When cubic CoFe3Ti4 (Im-3m) is calculated with PET-OMat-S (machine-learned potential), the unit cell volume is 207.4 Å³ and the number of atoms in the cell is 16. We ran MACE-MPA-0 (machine-learned potential) on orthorhombic Nb2MoN3 (Immm) and found that its cell volume V is 131.6 Å³ and its number of atoms in the cell is 12. When cubic La2O3 (Ia-3) is calculated with DFT-LDA, the unit cell volume is 1403 Å³ and the number of formula units Z is 16. When Cs6Pb5InBr18 (P-1) is calculated with r2SCAN+rVV10, the volume of the conventional unit cell is 2335 Å³, the number of atoms in the cell is 60 and the volume per atom is 38.92 Å³. When orthorhombic Al12FeV (Amm2) is calculated with r2SCAN meta-GGA, the unit cell volume (28 atoms) is 432.0 Å³. We ran r2SCAN meta-GGA on orthorhombic ordered Au2Sn0.5Si0.5Sb (Imma) and found that its volume of the unit cell is 692.9 Å³, its number of atoms in the cell is 32 and its volume per atom is 21.65 Å³. We ran r2SCAN meta-GGA on 4H-AlN (P63mc) and found that its cell volume (8 atoms) is 83.36 Å³. When infinite-layer CuSrO2 is calculated with HISS, the cell volume is 52.06 Å³ and the number of atoms in the cell is 4. When monoclinic Ga2B3N3As2 (Cm) is calculated with PET-MAD-S 1.6 (machine-learned potential), the unit-cell volume is 219.2 Å³ and the number of formula units Z is 2. We ran DFT (PBE) on Ga3Al2P4As (R3m) and found that its cell volume (hexagonal axes) is 642.0 Å³ and its number of formula units Z is 3. We ran DFT (PBEsol) on Mg2CdZnS4 (Cm) and found that its cell volume V is 354.1 Å³, its number of formula units Z is 2 and its volume per atom is 22.13 Å³. When orthorhombic HfSiCSn (Pmm2) is calculated with DFT (PBEsol), the unit cell volume is 71.56 Å³ and the number of formula units Z is 1.